DFT results

Compound, Space group, Case, Method, Result
Au2 Cu1 Pd5, I4/mmm, "silver-for-palladium substitution (next to 4 Au and 8 Pd), 1 out of 20", r2SCAN+SOC, ΔE_sub 0.00 eV
K2Pa2NpSe6, C2/m, -, r2SCAN+rVV10, crystal binding energy relative to isolated atoms 4.98 eV atom⁻¹; density ρ 5.82 g cm⁻³; ΔE_f with SOC -1.631 eV atom⁻¹
Cd1 Na2 Pu1 S4, P2/m, -, r2SCAN, magnetic moment 0.00 μ_B/atom
Ba4 N4 Zr1, P-1, "(-113) facet, BaN-terminated, with Ba2ZrN2, BaN and BaN beneath, from the bulk band edges", HSE06, surface ionisation energy 2.25 eV